Simulation summary

At the HSE06+SOC level, hole transport in thorium diarsenide (#62) shows a highest power factor over relaxation time (300 K) of 7.6 ×10¹⁰ W/(m K² s), a highest power factor over relaxation time (600 K) of 18 ×10¹⁰ W/(m K² s) and a highest power factor over relaxation time (900 K) of 26 ×10¹⁰ W/(m K² s).

According to r2SCAN+rVV10 with HSE06 band edges, a BaAu<sub>2</sub>O<sub>4</sub>(112)/InSb(110) heterostructure has a valence offset (film less substrate) of -1.73 eV and a conduction offset (film less substrate) of 1.19 eV.

According to r²SCAN, Sr2CuAl (Amm2) has a permittivity at 633 nm (ε1) of -6.4 and a permittivity at 633 nm (ε2) of 7.2.

At the r2SCAN with HSE06 band edges level, nitrogen replacing oxygen in AlSnSbO<sub>6</sub> (#163) (in the growth that favours it most) (remark: further charges may be stable) shows a formation energy with Fermi level in mid gap of 3.42 eV.

At the r²SCAN level, Sb-for-As substitution at the Pt/GaAs interface, Pt(001) on GaAs(001) (1.56×10¹⁴ per cm²) (remark: an idealized interface; this method failed its lab check on Si and Ge) shows a segregation energy (from the interior of GaAs) of -0.33 eV and a shift of the electron barrier (doped less clean) of 0.05 eV.

According to r²SCAN, Mn<sub>7</sub>GeN<sub>2</sub> (#123) has a reflectance (450 nm) of 43 %, a reflectance (550 nm) of 47 %, a reflectance (633 nm) of 49 % and a reflectance (650 nm) of 50 %.

According to r2SCAN+rVV10, amorphous 46La<sub>2</sub>O<sub>3</sub>-54TiO<sub>2</sub> (mol%) (remark: a learned potential made the glass) has a density of 5.53 g/cm³.

At the r²SCAN level, the (010) Ag2 Hg1 S2 Sn1 Te2 surface (C2) (remark: may be polar) shows a surface energy of 0.29 J/m2.